When W3NbS3Se5 [P3m1] is calculated with r2SCAN+D3(BJ), the cell volume V (12 atoms) is 238.1 Å³ and the volume per atom is 19.84 Å³.

When Ga4NiHo [Cmcm] is calculated with GGA-PBE, the cell volume V (24 atoms) is 411.4 Å³.

We ran SevenNet-l3i5 (machine-learned potential) on ZnMgSe2 [P3m1] and found that its cell volume V is 101.7 Å³, its number of atoms in the cell is 4 and its volume per atom is 25.44 Å³.

We ran MACE-MPA-0 (machine-learned potential) on GaInAg2SeTe3 [P1] and found that its cell volume V (8 atoms) is 254.5 Å³.

When ScMnN2 [P-4b2] is calculated with r²SCAN, the cell volume V is 335.0 Å³ and the number of formula units Z is 8.

We ran r2SCAN+rVV10 on Sn2Ag2CaCl8 [Pnn2] and found that its cell volume V is 698.1 Å³ and its number of formula units Z is 2.

We ran MACE-MPA-0 (machine-learned potential) on anti-Ruddlesden-Popper Ba4Sb2O [I4/mmm] and found that its cell volume V (14 atoms) is 520.5 Å³.

We ran GGA-PBE on NbLuO4 [P-4m2] and found that its cell volume V is 69.34 Å³ and its number of formula units Z is 1.